DFT results

Calculations on zirconium-site aluminum in NZP-type rubidium zirconium phosphate (in the growth that favours it most) with r2SCAN with HSE06 band edges (remark: further charges may be stable) yield an E_form (E_F at midgap) of 0.45 eV.
Calculations on FrCs4HBr4 (space group No. 87) (-1.5% uniaxial strain along [100]) with DFT-HSE06 yield an average volume per atom of 47.1 Å³ per atom.